Co4Fe5 (I4/mmm), compare: elements
functional: DFT-LDA
volume in the local-density approximation: 10.56 Å3/atom
LDA formation energy: 0.127 eV/atom
largest magnetic moment on any atom from DFT-LDA: 2.58 μB